DFT results

VAlRbO₄ (Cm) by PBE+U => magnetic moment 0.00 μB per formula unit
La2SnSe4 (I212121) by r²SCAN+rVV10 => magnetic moment 0.00 μB per formula unit
Al₄NiRu₂Mn (Cmmm) by PBE (remark: another spin order may be lower) => magnetic moment 2.09 μB per formula unit
Cd₂Mg₂KAs₃ (R-3m) by r²SCAN => magnetic moment 0.00 μB per formula unit
SnS₃ (P2₁/m) by optB86b-vdW => magnetic moment 0.00 μB per formula unit
NbFeTe₄ (P2/m) by LDA (remark: another spin order may be lower) => magnetic moment 0.99 μB per formula unit
InCoSrO₆ (P-31c) by PBEsol (remark: doubtful: two programs disagree under PBEsol; another spin order may be lower) => magnetic moment 4.00 μB per formula unit
PtNiDyO₄ (P2₁/c) by r²SCAN+U (remark: 4f moments left out; the magnetic order is undecided) => magnetic moment 1.52 μB per formula unit
In₂PtCo₂Pd (P3m1) by r²SCAN+rVV10 (remark: doubtful: the cells may differ in a second way, such as a distortion that only some of them made, so their differences needn't come from the stated change; another spin order may be lower) => magnetic moment 3.62 μB per formula unit
LiUHfS4 (Imma) by r²SCAN => magnetic moment 0.00 μB per formula unit
RhLaSi₃ (I4mm) by r²SCAN => magnetic moment 0.00 μB per formula unit
TiAs₂SeS₄ (C2) by vdW-DF-cx => magnetic moment 0.00 μB per formula unit
Cu₅Pt₄Co₃ (P3m1) by HSE06 (remark: another spin order may be lower) => magnetic moment 6.29 μB per formula unit
Ir₆Fe₃GeSi₂ (P-3m1) by AM05 (remark: another spin order may be lower) => magnetic moment 10.24 μB per formula unit
Ca4Mg2CoRh3 (C2) by HSE06 (remark: another spin order may be lower) => magnetic moment 1.79 μB per formula unit
matlockite-type strontium fluoroiodide by PBE => magnetic moment 0.00 μB per formula unit
VO2At (Cmcm) by HLE17 (remark: another spin order may be lower) => magnetic moment 0.99 μB per formula unit
Ba2IrZnO6 (Fm-3m) by PBEsol (remark: not the ground state) => magnetic moment 2.69 μB per formula unit
AuPtLa (Ima2) by r²SCAN+rVV10 => magnetic moment 0.00 μB per formula unit
LiPN₂ (I-42d) by HSE06 => magnetic moment 0.00 μB per formula unit
SnIn₇AuPt₃ (R3m) by r²SCAN+rVV10 => magnetic moment 0.00 μB per formula unit
Al₃FeO₆ (Pc) by r²SCAN+U => magnetic moment 0.00 μB per formula unit
Pt₆ReCr (P4/mmm) by r²SCAN (remark: another spin order may be lower) => magnetic moment 5.50 μB per formula unit
RuCo (P4/mmm) by PBEsol (remark: doubtful) => magnetic moment 0.36 μB per formula unit